Computed values

At the HSE06 level, Ba2AuO2I (space group R-3m) shows a unit-cell volume (hexagonal axes, Z = 3) of 518.8 Å³ and a volume per atom of 28.82 Å³.